First-principles data

r²SCAN predicts that DyNi₂B₂ (C2/c) has a density of 8.38 g/cm³, an energy above the convex hull of competing phases of -29 meV per atom and an electronic DOS g(EF) of 0.45 per eV per atom. r²SCAN+U gives MnReCl₆ (C2) a density of 3.63 g/cm³ and an energy above the convex hull of competing phases of -34 meV per atom.